At the r2SCAN+rVV10 level, Rb<sub>3</sub>LaU<sub>2</sub>Se<sub>6</sub> in C2/m, no. 12 shows an effective valence band density of states (300 K) of 3.3e+20 cm⁻³, a separation of the two highest valence bands in the VBM spin channel of 0.00 eV and an absolute VBM↑–VBM↓ separation of 2.24 eV.
At the r2SCAN+rVV10 level, the Er<sub>6</sub>CoBr<sub>10</sub>(01-1) surface in P-1, no. 2 shows a specific surface energy of 0.30 J/m2.
At the r²SCAN level, HfZr<sub>14</sub>Ta in Amm2, no. 38 shows a nearest-neighbour Zr–Ta distance of 2.95 Å, a closest Zr–Zr contact distance of 3.05 Å and a nearest-neighbour Hf–Zr distance of 3.10 Å.
According to r2SCAN+rVV10, a-Si<sub>0.95</sub>Mg<sub>0.05</sub>O<sub>1.95</sub> (remark: a learned potential made the glass; this method failed its lab check; its conductivities tend to be low) has a harmonic Allen-Feldman heat conductivity at room temperature of 0.964 W/(m·K) and a heat diffusivity at room temperature of 0.581 mm²/s.
At the r2SCAN+rVV10 level, YHBrCl in R3m, no. 160 shows an E<sub>f</sub> of -1.93 eV per atom.
At the r²SCAN level, Pd<sub>14</sub>InGa in P4/mmm, no. 123 shows a V<sub>zz</sub> at the In nucleus of -1.32 ×10²¹ V/m², an indium electric field gradient (EFG) asymmetry parameter of 0.00, a magnitude of the In quadrupole coupling constant of 24.7 MHz, a highest nuclear quadrupole resonance frequency of indium of 4.12 MHz, a V<sub>zz</sub> at the Ga nucleus of -1.61 ×10²¹ V/m² and a gallium electric field gradient (EFG) asymmetry parameter of 0.00.
At the r²SCAN level, HfPd3Pt4 in Immm (remark: metallic, and in good metals electrons carry most of the heat) shows a ratio of bulk to shear moduli (K/G) of 2.77, a longitudinal acoustic velocity of 4.43 km/s, a S-wave velocity V<sub>S</sub> of 2.19 km/s, an average acoustic velocity of 2.45 km/s, a Debye temperature θ<sub>D</sub> of 293 K and a minimum lattice contribution to the thermal conductivity of 0.79 W/(m·K).
At the r²SCAN level, BaInF5 in P21/c shows a K<sub>0</sub> of 47 GPa.
At the HISS+SOC level, the ScPtGa(010) surface in Pnma, no. 62 (4.3 Å slab) shows a WF of 4.27 eV.
According to a dielectric-dependent hybrid with spin–orbit coupling, the interface of SrGeO<sub>3</sub> with K<sub>0.5</sub>Na<sub>0.5</sub>Ta<sub>0.25</sub>Nb<sub>0.75</sub>O<sub>3</sub>, strained to SrTiO<sub>3</sub> (001) (remark: this method failed a lab check: barrier for electrons) has a barrier height for electrons going from SrGeO<sub>3</sub> to K<sub>0.5</sub>Na<sub>0.5</sub>Ta<sub>0.25</sub>Nb<sub>0.75</sub>O<sub>3</sub> of 0.868 eV.
According to r²SCAN, V<sub>2</sub>O<sub>5</sub> in Pbam, no. 55 has an electron DOS effective mass of 1.4 m0, a CB effective density of states at room temperature of 4.3e+19 cm⁻³, a spacing of the two lowest CBs of 0.21 eV, an effective mass of a hole (m*<sub>h</sub>) of 2.6 m0, a hole density-of-states effective mass of 3.6 m0 and an effective valence band density of states (300 K) of 1.7e+20 cm⁻³.
According to r2SCAN+rVV10, W<sub>3</sub>TeS<sub>5</sub> in C2/m, no. 12 has a cell volume per atom of 19.5 A^3/atom.